Simulation summary

Within PET-OMAD-S (machine-learned potential), β-AuTi3 is found to have a volume of the unit cell of 127.9 Å³, a number of atoms in the cell of 8 and a volume per atom of 15.99 Å³. Within r2SCAN, MgS (magnesium monosulfide) [No. 216] is found to have a unit-cell volume of 181.5 Å³, a number of formula units Z of 4 and a volume per atom of 22.69 Å³.